Calculated properties

| compound | symmetry | theory | result |
|---|---|---|---|
| scandium indium nitride Sc$_3$InN$_4$ | Cmmm, orthorhombic | LDA | volume of the unit cell (16 atoms) 179.2 Å³ |
| Ti-Ir-Al compound Ti$_5$Ir$_6$Al | Immm, orthorhombic | r²SCAN | volume of the unit cell (Z = 2) 350.9 Å³; volume per atom 14.62 Å³ |
| Al$_3$AsPSb | C222, orthorhombic | r²SCAN | volume of the unit cell (24 atoms) 577.5 Å³ |
| actinium lead carbide Ac$_3$PbC | Pm$\bar{3}$m, cubic | r²SCAN | volume of the unit cell 164.3 Å³; number of formula units Z 1 |
| S$_2$Te | P6$_3$/mmc, hexagonal | r²SCAN+D3(BJ) | volume of the unit cell 147.2 Å³; number of formula units Z 2 |
| Rb4SnGe3Sb2Bi2 | Cm | HSE06 | volume of the unit cell 875.0 Å³; number of formula units Z 2 |
| GaNOZn | Pmc2$_1$, orthorhombic | HSE06 | volume of the unit cell (Z = 2) 94.08 Å³ |
| In$_2$Mg$_2$S$_2$Se$_3$ | P$\bar{3}$m1, trigonal | r²SCAN+D3(BJ) | volume of the unit cell (9 atoms) 218.0 Å³ |